Computed values

TmPtOS2Cl in P-3m1, #164 / vdW-DF-cx / unit-cell volume (Z = 4): 429.8 Å³
Sr2Au3Ga in Pmm2 / PET-MAD-S 1.6 (machine-learned potential) / unit-cell volume: 152.7 Å³ / number of formula units Z: 1
AlO in Immm, #71 / HSE06 hybrid DFT / cell volume V: 100.4 Å³ / number of formula units Z: 4
AlPGeS in P3m1 / rVV10 / unit cell volume: 90.26 Å³ / number of formula units Z: 1
WMoVS6 in Cm, #8 / r2SCAN+D3(BJ) / cell volume V: 314.4 Å³ / number of atoms in the cell: 18 / volume per atom: 17.46 Å³
WMo2TiSe8 in P3m1 / HSE06+D3(BJ) / conventional cell volume (Z = 1): 230.9 Å³
Zr3Pb in Cmcm, #63 / GGA-PBEsol / unit cell volume: 353.0 Å³ / number of formula units Z: 4
rocksalt LiCl in Fm-3m, #225 / r2SCAN+rVV10 / cell volume V (8 atoms): 131.2 Å³
Ti3Mo2Si3 in P63/mcm, #193 / r2SCAN+rVV10 / conventional cell volume (Z = 2): 239.4 Å³ / volume per atom: 14.96 Å³
Hf2NbPd15Si3 in Cmmm, #65 / GGA-PBEsol / volume of the conventional unit cell: 638.1 Å³ / number of formula units Z: 2
In4NAs3 in Amm2, #38 / r2SCAN meta-GGA / volume of the unit cell (Z = 2): 397.2 Å³
AuCuSn2 in Imm2 / GGA-PBE / unit cell volume (16 atoms): 345.9 Å³
Tb2Cr2C3 in C2/m / r2SCAN meta-GGA / cell volume: 189.8 Å³ / number of atoms in the cell: 14 / volume per atom: 13.56 Å³
ZnHfO3 in R3c / SCAN+rVV10 / unit-cell volume (hexagonal axes): 339.3 Å³ / number of formula units Z: 6 / volume per atom: 11.31 Å³
YAlN2 in P4/mmm, #123 / LAK / unit cell volume (4 atoms): 49.25 Å³
3R-MoSSe in R3m / r2SCAN+D3(BJ) / unit cell volume (hexagonal axes): 171.8 Å³ / number of atoms in the cell: 9